Calculated properties

Q: What does LAK give for CuCd₂AlTe₄ (space group I4̄2m, #121)?
A: The computed band gap is 1.47 eV.

Task: estimate the r²SCAN result for Zr₄FeNi (space group I422, #97).
Answer: computed band gap 0.00 eV

Task: estimate the HSE result for TlAsS₂ (space group R3̄, #148).
Answer: computed band gap 2.34 eV
Measurements on TlAsS2 (lorandite, P21/c) find a band gap of 1.8 eV.

Q: What does HSE12s give for Mg₂CdHg₄S₇ (space group R3m, #160)?
A: The computed band gap is 1.19 eV.

Q: What does HSEsol+SOC give for Ta₄AlGe (space group I422, #97)?
A: The computed band gap is 0.00 eV.

Task: estimate the HSE06+D3(BJ) result for C₆H₆O₇ (space group P2₁2₁2₁, #19) (pressurized to 2 GPa).
Answer: computed band gap 6.18 eV

Task: estimate the r²SCAN+rVV10 result for GeSeTe (space group P2₁/m, #11).
Answer: computed band gap 0.00 eV

Q: What does r²SCAN give for Ca3Tl4Al2 (space group C2/m)?
A: The computed band gap is 0.00 eV.